Simulation summary

Bi1 Se2 in C2/m, monoclinic, I incorporated on the Se sublattice, site 4i at 0.35 0 0.39, in the growth that favours it most
functional: r2SCAN+rVV10 with HSE06 band edges
defect formation energy ΔHD,q (q = +1, EF = EV): 0.64 eV
defect formation energy ΔHD,q (q = 0, EF = EV): 1.67 eV

O4 Sn1 Zn2 in Cmmm, orthorhombic, Cl incorporated on the O sublattice, site 4g at 0.25 0 0, in the growth that favours it most
functional: r2SCAN with HSE06 band edges
remark: further charges may be stable
defect formation energy ΔHD,q (q = 0, EF = EV): 1.60 eV

wurtzite ZnO, C incorporated on the Zn sublattice, in the growth that favours it most
functional: r2SCAN with HSE06 band edges
remark: further charges may be stable
defect formation energy ΔHD,q (q = 0, EF = EV): 4.01 eV

hexagonal GaN, Bi incorporated on the Ga sublattice, in the growth that favours it most
functional: r2SCAN with HSE06 band edges
remark: further charges may be stable
defect formation energy ΔHD,q (q = +2, EF = EV): 1.69 eV
defect formation energy ΔHD,q (q = +1, EF = EV): 2.91 eV
defect formation energy ΔHD,q (q = 0, EF = EV): 4.87 eV

P2 S6 Zn2 in C2/m, monoclinic, N incorporated on the S sublattice, site 8j at 0.25 0.33 0.25, in the growth that favours it most
functional: r2SCAN+rVV10 with HSE06 band edges
remark: further charges may be stable
defect formation energy ΔHD,q (q = +1, EF = EV): 2.29 eV
defect formation energy ΔHD,q (q = -1, EF = EV): 3.33 eV

CaYCuTeSe2 in Cmcm, Cr on Cu's site, in the growth that favours it most
functional: r2SCAN+rVV10 with HSE06 band edges
remark: further charges may be stable
defect formation energy ΔHD,q (q = +2, EF = EV): 1.12 eV
defect formation energy ΔHD,q (q = +1, EF = EV): 1.07 eV
defect formation energy ΔHD,q (q = 0, EF = EV): 1.40 eV

N5 Si3 Y1 in P212121, orthorhombic, Si on the N site, site 4a at 0.18 0.7 0.7, in the growth that favours it most
functional: r2SCAN with HSE06 band edges
remark: further charges may be stable
defect formation energy ΔHD,q (q = +3, EF = EV): -1.40 eV
defect formation energy ΔHD,q (q = +1, EF = EV): 1.54 eV
defect formation energy ΔHD,q (q = 0, EF = EV): 4.54 eV
defect formation energy ΔHD,q (q = -1, EF = EV): 7.26 eV

As2 Ca1 O6 in P-31m, trigonal, H interstitial, in the growth that favours it most
functional: r2SCAN with HSE06 band edges
remark: further charges may be stable
defect formation energy ΔHD,q (q = +1, EF = EV): -2.43 eV
defect formation energy ΔHD,q (q = 0, EF = EV): 2.42 eV
defect formation energy ΔHD,q (q = -1, EF = EV): 7.06 eV

FeSi-type RuSi in P213, Ga on Si's site, in the growth that favours it most
functional: r2SCAN with HSE06 band edges
defect formation energy ΔHD,q (q = 0, EF = EV): 0.70 eV
defect formation energy ΔHD,q (q = -1, EF = EV): 0.71 eV

Al1 La3 Mg1 S7 in P63, hexagonal, Al vacancy defect, in the growth that favours it most
functional: r2SCAN with HSE06 band edges
remark: further charges may be stable
defect formation energy ΔHD,q (q = +3, EF = EV): -0.39 eV
defect formation energy ΔHD,q (q = +2, EF = EV): 0.53 eV
defect formation energy ΔHD,q (q = +1, EF = EV): 1.48 eV
defect formation energy ΔHD,q (q = 0, EF = EV): 3.07 eV
defect formation energy ΔHD,q (q = -1, EF = EV): 4.05 eV
defect formation energy ΔHD,q (q = -2, EF = EV): 5.90 eV

ordered Mg0.75Hg0.25Se in P-43m, cubic, Se on the Hg site, in the growth that favours it most
functional: r2SCAN+rVV10 with HSE06 band edges
remark: further charges may be stable
defect formation energy ΔHD,q (q = +2, EF = EV): 0.43 eV
defect formation energy ΔHD,q (q = +1, EF = EV): 0.87 eV
defect formation energy ΔHD,q (q = 0, EF = EV): 1.67 eV
defect formation energy ΔHD,q (q = -1, EF = EV): 3.73 eV
defect formation energy ΔHD,q (q = -2, EF = EV): 5.73 eV

B10 H4 K4 O19 in C2/c, monoclinic, Ba incorporated on the K sublattice, site 8f at 0.06 0.13 0.43, in the growth that favours it most
functional: r2SCAN with HSE06 band edges
defect formation energy ΔHD,q (q = +1, EF = EV): -2.83 eV